## PdNi3 (No. 59)
PBEsol results
volume of the unit cell: 92.29 Å³
number of atoms in the cell: 8

## HfW4Se5Te5 (No. 156)
rev-vdW-DF2 results
volume of the unit cell (Z = 1): 353.1 Å³
volume per atom: 23.54 Å³

## Ti3Ru (Immm)
PET-OMat-S (machine-learned potential) results
volume of the unit cell: 126.2 Å³
number of formula units Z: 2
volume per atom: 15.77 Å³

## Y3FeMg5 (No. 189)
PBEsol results
remark: not the ground state
volume of the unit cell (Z = 1): 216.6 Å³

## TiOF2 (No. 98)
r²SCAN+U results
volume of the unit cell (Z = 8): 543.4 Å³

## NaLa2TlSe4 (No. 10)
r2SCAN results
volume of the unit cell: 246.7 Å³
number of formula units Z: 1

## InSc3O6 (R3)
SevenNet-0 (machine-learned potential) results
volume of the unit cell (hexagonal axes, Z = 3): 368.9 Å³
volume per atom: 12.30 Å³

## Zr2PtRu3Si4 (No. 115)
HISS+SOC results
volume of the unit cell: 153.1 Å³
number of formula units Z: 1
volume per atom: 15.31 Å³